Simulation summary

Boltzmann equation in r2SCAN+U predicts that Sc2VO4 in C2/m (temperature: 300) has a mean fractional linewidth ⟨Γ/ω⟩ at T = 300 K from the r2SCAN+U phonon Boltzmann equation of 1.10 % and a wave-like tunneling fraction of the lattice thermal conductivity at 300 K from the Boltzmann transport equation with r2SCAN+U of 1.00 %.